First-principles data

formula & symmetry & functional & result \\
\hline
TaPrNaKO$_5$ & P4/nmm & r²SCAN & dimensionless Fröhlich coupling strength for electrons 3.80; electron polaron binding energy 198 meV; polaron-renormalized electron effective mass 2.2 m_e; dimensionless Fröhlich hole–phonon coupling constant 6.54; averaged LO-phonon energy E$_{LO}$ 50 meV \\
hexagonal indium zinc sulfide & P6$_3$mc & r²SCAN+rVV10 and r²SCAN & dimensionless Fröhlich coupling strength for electrons 0.529; electron polaron binding energy 18 meV; polaron-renormalized electron effective mass 0.18 m_e \\
ordered ZnSe$_{0.25}$S$_{0.75}$ & R3m & r²SCAN & dimensionless Fröhlich coupling strength for electrons 0.497; electron polaron binding energy 20 meV; polaron-renormalized electron effective mass 0.20 m_e; averaged LO-phonon energy E$_{LO}$ 39 meV \\
Na4SnS4 & P-421c & r²SCAN & dimensionless Fröhlich coupling strength for electrons 1.69; electron polaron binding energy 55 meV; polaron-renormalized electron effective mass 0.49 m_e; dimensionless Fröhlich hole–phonon coupling constant 3.24; hole-polaron binding energy E$_b$ 108 meV; hole polaron effective mass 2.7 m_e \\
rubidium tetrathiophosphate & Pnma & r²SCAN+rVV10 and r²SCAN & dimensionless Fröhlich coupling strength for electrons 3.63; electron polaron binding energy 77 meV; polaron-renormalized electron effective mass 1.8 m_e; dimensionless Fröhlich hole–phonon coupling constant 6.15; averaged LO-phonon energy E$_{LO}$ 20 meV \\
monazite-type bismuth(III) arsenate & - & r²SCAN & dimensionless Fröhlich coupling strength for electrons 2.98; electron polaron binding energy 138 meV; polaron-renormalized electron effective mass 1.3 m_e; dimensionless Fröhlich hole–phonon coupling constant 5.88; averaged LO-phonon energy E$_{LO}$ 45 meV \\
C10H16CdN2O4S4 & P-1 & r²SCAN+rVV10 and r²SCAN & dimensionless Fröhlich coupling strength for electrons 8.67; averaged LO-phonon energy E$_{LO}$ 24 meV \\
TiZr$_2$Ba$_3$O$_9$ & P$\bar{3}$m1 & r²SCAN & dimensionless Fröhlich coupling strength for electrons 2.43; electron polaron binding energy 192 meV; polaron-renormalized electron effective mass 1.4 m_e; dimensionless Fröhlich hole–phonon coupling constant 3.55; hole-polaron binding energy E$_b$ 285 meV; hole polaron effective mass 4.4 m_e \\
Sr$_6$BP$_5$O$_{20}$ & I$\bar{4}$c2 & r²SCAN & dimensionless Fröhlich coupling strength for electrons 4.44; electron polaron binding energy 190 meV; polaron-renormalized electron effective mass 1.7 m_e; dimensionless Fröhlich hole–phonon coupling constant 25.3; averaged LO-phonon energy E$_{LO}$ 40 meV \\
BaSrAg2S2F2 & P4mm & r²SCAN & dimensionless Fröhlich coupling strength for electrons 2.18; electron polaron binding energy 66 meV; polaron-renormalized electron effective mass 0.61 m_e; dimensionless Fröhlich hole–phonon coupling constant 4.24; hole-polaron binding energy E$_b$ 135 meV; averaged LO-phonon energy E$_{LO}$ 29 meV \\
palladium(II) selenite & P2$_1$/m & r²SCAN+rVV10 and r²SCAN & dimensionless Fröhlich coupling strength for electrons 1.52; electron polaron binding energy 92 meV; dimensionless Fröhlich hole–phonon coupling constant 1.44; hole-polaron binding energy E$_b$ 88 meV; hole polaron effective mass 2.8 m_e \\
VBaCsS$_4$ & Pnma & r²SCAN+rVV10 and r²SCAN & dimensionless Fröhlich coupling strength for electrons 4.69; electron polaron binding energy 89 meV; dimensionless Fröhlich hole–phonon coupling constant 3.79; hole-polaron binding energy E$_b$ 72 meV; hole polaron effective mass 4.1 m_e \\
Sr$_3$GeO & Pnma & r²SCAN+rVV10 and r²SCAN & dimensionless Fröhlich coupling strength for electrons 0.518; electron polaron binding energy 13 meV; polaron-renormalized electron effective mass 0.19 m_e; dimensionless Fröhlich hole–phonon coupling constant 0.552; hole-polaron binding energy E$_b$ 14 meV; hole polaron effective mass 0.21 m_e \\
Zn3WN4 & Pmn21 & r²SCAN & dimensionless Fröhlich coupling strength for electrons 1.05; electron polaron binding energy 71 meV; polaron-renormalized electron effective mass 1.0 m_e; dimensionless Fröhlich hole–phonon coupling constant 1.36; hole-polaron binding energy E$_b$ 92 meV; hole polaron effective mass 1.8 m_e \\
Zn$_2$CdSe$_3$ & Cc & r²SCAN+rVV10 and r²SCAN & dimensionless Fröhlich coupling strength for electrons 0.374; electron polaron binding energy 11 meV; polaron-renormalized electron effective mass 0.12 m_e; dimensionless Fröhlich hole–phonon coupling constant 0.897; hole-polaron binding energy E$_b$ 26 meV \\
SrP$_2$ & P2$_1$/c & r²SCAN & dimensionless Fröhlich coupling strength for electrons 1.04; electron polaron binding energy 24 meV; polaron-renormalized electron effective mass 0.66 m_e; dimensionless Fröhlich hole–phonon coupling constant 1.13; hole-polaron binding energy E$_b$ 26 meV; hole polaron effective mass 0.86 m_e \\